Simulation summary

According to DFT (LDA), Li2LaYTe4 (P2/m) has a unit-cell volume (8 atoms) of 223.4 Å³.